We ran PBEsol on wurtzite boron monophosphide (under uniaxial strain of +3% in the [0001] direction) and found that its mean transverse strain is -0.155 %.

When MgGeN2 (magnesium germanium nitride) [R-3m] (under uniaxial strain of -0.8% in the [0001] direction) is calculated with PBEsol, the mean transverse strain is 0.080 %.

When zinc-blende ZnS [F-43m] (-1% uniaxial strain along [110]) is calculated with PBEsol (remark: doubtful), the mean transverse strain is 0.332 %.

When HfSiC2 [P3m1] (under uniaxial strain of +2% in the [1-100] direction) is calculated with PBEsol, the mean transverse strain is -0.629 %.